Crystal, Symmetry, System, Functional, Result
HgCdTe2(001) [zincblende (100)]/RuSb2(101) junction, -, -, r²SCAN+rVV10 with HSE06 band edges, VBM of HgCdTe2 relative to RuSb2 -0.36 eV; CBM of HgCdTe2 relative to RuSb2 -0.45 eV
V5O12, "C2, no. 5", -, r²SCAN+U and HSE06, elastic modulus c11 94.7 GPa; elastic modulus c12 43.6 GPa; elastic modulus c13 29.2 GPa; elastic modulus c22 58.4 GPa; elastic modulus c23 26.3 GPa; elastic modulus c33 96.2 GPa
RbAuBr4, "P21/c, no. 14", temp. 300 K, r²SCAN+rVV10, "κL,a 0.26 W m⁻¹ K⁻¹; phonon thermal conductivity along b 0.31 W m⁻¹ K⁻¹; κ_lat (c axis) 0.31 W m⁻¹ K⁻¹"
wolframite InNbO4, -, +1% uniaxial deformation along [010], GW (G0W0 from HSE06), calculated smallest direct gap 5.329 eV; 50th-percentile optical transition energy 9.349 eV